Simulation summary

| compound | space group | theory | result |
|---|---|---|---|
| CoRh2Ir | Cm | DFT (r2SCAN) | sizes of spin moments (with spin-orbit coupling, Co) 2.07 μB |
| ordered Zr2.5Ti0.5Au | #115 | DFT (r2SCAN) | sizes of spin moments (with spin-orbit coupling, Ti) 0.65 μB |
| Cs1 Ga1 Te3 Yb1 | #63 | r²SCAN+rVV10 | sizes of spin moments (with spin-orbit coupling, Yb) 0.15 μB; net spin moment (with spin-orbit coupling) 0.15 μB per formula unit |
| Cr1 Pd4 Pt1 | #47 | DFT (r2SCAN) | sizes of spin moments (with spin-orbit coupling, Cr) 3.26 μB |
| Fe4 Sb2 Y1 | #136 | DFT (r2SCAN) | sizes of spin moments (with spin-orbit coupling, Fe) 2.77 μB; net spin moment (with spin-orbit coupling) 10.52 μB per formula unit |
| Gd1 K2 O8 Rb1 Ta2 | #164 | DFT (r2SCAN) | sizes of spin moments (with spin-orbit coupling, Gd) 6.83 μB; net spin moment (with spin-orbit coupling) 6.97 μB per formula unit |
| FeNiPt4 | Cmmm | DFT (r2SCAN) | sizes of spin moments (with spin-orbit coupling, Fe) 3.46 μB; sizes of spin moments (with spin-orbit coupling, Ni) 1.05 μB; sizes of spin moments (with spin-orbit coupling, Pt) 0.37 μB; net spin moment (with spin-orbit coupling) 5.79 μB per formula unit |
| La1 Mn3 O12 Ra4 | #166 | r²SCAN+U | sizes of spin moments (with spin-orbit coupling, Mn) 2.47 μB; net spin moment (with spin-orbit coupling) 8.01 μB per formula unit |
| Fe2 Hf1 Si2 | #139 | DFT (r2SCAN) | sizes of spin moments (with spin-orbit coupling, Fe) 2.50 μB |
| Co6 Ni5 Pt1 | #71 | DFT (r2SCAN) | sizes of spin moments (with spin-orbit coupling, Co) 2.02 μB; sizes of spin moments (with spin-orbit coupling, Ni) 0.78 μB; sizes of spin moments (with spin-orbit coupling, Pt) 0.36 μB; net spin moment (with spin-orbit coupling) 15.18 μB per formula unit |
| Cl1 F6 Pu2 | #71 | r²SCAN+U | sizes of spin moments (with spin-orbit coupling, Pu) 3.86 μB; net spin moment (with spin-orbit coupling) 8.67 μB per formula unit |
| O6 Pu1 Tl1 V1 | #5 | r²SCAN+U | sizes of spin moments (with spin-orbit coupling, Pu) 1.54 μB; net spin moment (with spin-orbit coupling) 1.88 μB per formula unit |